DFT results

According to HSEsol, LaTi₃ (P6̄m2, #187) has a volume of the unit cell of 80.35 Å³ and a number of atoms in the cell of 4.
According to EAM (force field), Ag₂CuAl₂ (Imm2, #44) (remark: doubtful: it relaxed to a cell whose proportions differ from the given one's by over 8%) has a unit cell volume (Z = 2) of 159.1 Å³ and a volume per atom of 15.91 Å³.